Simulation summary

Hf2CrN in Immm by HSE06 (remark: doubtful: it relaxed to a cell whose proportions differ from the given one's by over 8%; another spin order may be lower) => net moment 2.42 μB per formula unit
RbSnF3 in P21/m by r2SCAN => net magnetic moment 0.00 μB per formula unit
FeAuNi in I4mm by r2SCAN+SOC (remark: another spin order may be lower) => total magnetic moment per formula unit 3.78 μB
Ti2Cu3 in P4/nmm by r2SCAN => magnetic moment 0.00 μB/formula unit
C4H6MnO6 in P2_12_12_1 by r2SCAN+U+rVV10 => net moment 0.00 μB per formula unit
Rb3AgF8 in P6_3mc by r2SCAN => total spin moment per formula unit 0.00 μB
Gd5Si3 in P63/mcm by PBE+D3 => total spin moment 37.48 μB/formula unit
Cu4ZnGa4Al3 in P-43m by r2SCAN => net moment per formula unit 0.00 μB